When Zn3AgLa2 (space group Cm) is calculated with SG4, the density of states within about 0.2 eV of the Fermi level is 0.851 states/eV per atom.